compound; symmetry; system; theory; E_form [eV atom⁻¹]
ThLaN2Br; P3m1; -; r2SCAN meta-GGA; -2.04
BiKO2; Fdd2; -; r²SCAN+rVV10; -1.50
PtBa; P63/mmc; -; DFT (PBE); -0.80
caesium trifluoride; I-42d; no spin; r2SCAN meta-GGA; -1.51
Be3Ni5H; P4/mmm; -; r2SCAN meta-GGA; -0.30
tetradymite-type Sb2Te2Se; R-3m; -; r²SCAN+rVV10; -0.20
NiSc2Si2; P4/mbm; -; r2SCAN meta-GGA; -0.82
Cr3CuO8; C2/m; -; r2SCAN meta-GGA; -1.79